r²SCAN+U predicts that Fe2P5O15 [Pc] has a mean electron mass of 14.00 electron masses.

r²SCAN+rVV10 predicts that C14H14CoN2O8 [P-1] has a mean electron mass of 2.40 electron masses.

r²SCAN+rVV10 gives In2ZrF6 [P-3m1] a mean electron mass of 0.66 electron masses.

DFT-LDA predicts that C14H14I6Sn [Cc] has a mean electron mass of 0.42 electron masses.

BLYP+D3 predicts that CsRbCu2SSe [Amm2] has a mean electron mass of 0.41 electron masses.

r²SCAN+U gives PbNiIn2O6 [R3] a mean electron mass of 0.20 electron masses.

r2SCAN meta-GGA gives CaY2Si3O10 [P-1] a mean electron mass of 0.55 electron masses.

r²SCAN+rVV10 predicts that AlGeSe [R-3m] has a mean electron mass of 0.55 electron masses.

r2SCAN meta-GGA gives RbBi(SeO4)2 [R-3] a mean electron mass of 0.67 electron masses.

r²SCAN+D3(BJ)-ATM predicts that FrTl2NbSe4 [I-42m] (remark: doubtful) has a mean electron mass of 1.10 electron masses.

r2SCAN meta-GGA gives Ag3RhF6 [C2/m] a mean electron mass of 0.61 electron masses.

rev-vdW-DF2 predicts that CsCdTlCl6 [P312] has a mean electron mass of 0.94 electron masses.

rMS-RPBEl predicts that Si [C2/m] (+3.6% (010) biaxial strain) (remark: doubtful) has a mean electron mass of 0.29 electron masses. In the lab, unstrained Si (phase not stated) shows an electron mass of 0.19 m_e (light electrons (smaller of two masses)).

TASK gives Zn6S3Se2Te [P3m1] a mean electron mass of 0.22 electron masses.

r²SCAN+U predicts that MgNi2IrO6 [R3] has a mean electron mass of 1.30 electron masses.

r2SCAN meta-GGA gives K4PtO4 [C2/m] a mean electron mass of 34.00 electron masses.

r²SCAN+rVV10 predicts that NaCa2PbCl8 [P2/m] has a mean electron mass of 8.00 electron masses.

DFT (PBEsol) predicts that AlO [Imm2] (-1% (010) biaxial strain) (remark: doubtful) has a mean electron mass of 0.55 electron masses.

r²SCAN, without spin-orbit coupling, over all directions predicts that CdGeO3 ilmenite [R-3] has a mean electron mass of 0.23 electron masses.

DFT (PBEsol) predicts that Lu2SSe2 [C2/m] (C2/m order) (remark: doubtful: it relaxed to a cell whose proportions differ from the given one's by over 8%) has a mean electron mass of 0.34 electron masses.

r²SCAN+rVV10 gives Li2Mg(SeO3)2 [P-3] a mean electron mass of 1.40 electron masses.

r2SCAN meta-GGA predicts that LiLaTiO4 [P4/nmm] has a mean electron mass of 0.92 electron masses.

r²SCAN, over all directions predicts that Bi2Ge2Se5 [P-3m1] has a mean electron mass of 0.19 electron masses.

r²SCAN+U gives CsNaFeO3 [Cmcm] a mean electron mass of 2.50 electron masses.